Compound; Space group; Theory; Result
Sc2GeSb2Te7; P-3m1; rVV10; unit cell volume (Z = 1) 383.5 Å³
NdAlGe; I41md; DFT (PBEsol); "unit cell volume 259.8 Å³; number of atoms in the cell 12; volume per atom 21.65 Å³"
UCuSn; P6_3/mmc; DFT (PBEsol); "unit cell volume 114.5 Å³; number of atoms in the cell 6; volume per atom 19.09 Å³"
V7Cu; I4/mmm; MACE-MPA-0 (machine-learned potential); unit cell volume (16 atoms) 209.6 Å³
Li2CrBr4; C2/m; r2SCAN meta-GGA; "unit cell volume 329.6 Å³; number of atoms in the cell 14"
rock-salt CsF; Fm-3m; LAK; "unit cell volume 216.5 Å³; number of atoms in the cell 8"
ZrSn3S8; R-3m; GAM; "unit cell volume (hexagonal axes, Z = 3) 891.8 Å³; volume per atom 24.77 Å³"
hcp Gd; P6_3/mmc; PET-OMat-S (machine-learned potential); "unit cell volume 65.37 Å³; number of atoms in the cell 2"
SrCoHgGa2; P4/mmm; DFT (PBEsol); "unit cell volume 104.7 Å³; number of atoms in the cell 5"
hcp Ru; -; GFN1-xTB (tight binding); unit cell volume (2 atoms) 28.12 Å³
SrMg2O3; Cmc2_1; r2SCAN meta-GGA; "unit cell volume (24 atoms) 342.7 Å³; volume per atom 14.28 Å³"
VCdI4; C2/m; MACE-MPA-0+D3(BJ) (machine-learned potential); "unit cell volume 406.6 Å³; number of formula units Z 2"